Calculated properties

r2SCAN run on cubic Cs2RbBiF6 in Fm-3m, No. 225 finished: unit-cell volume (40 atoms) = 945.0 Å³
r2SCAN+rVV10 run on orthorhombic Ca5Al6 in Cmmm, No. 65 finished: unit-cell volume (22 atoms) = 567.4 Å³